Calculated properties

compound & symmetry & functional & polar well depth upper bound [meV/atom] & non-polar reference's energy above the crystal [meV/atom] \\
\hline
CaSe$_{6}$Sn$_{4}$ & P1 & r2SCAN+rVV10 & -3.8 & -3.8 \\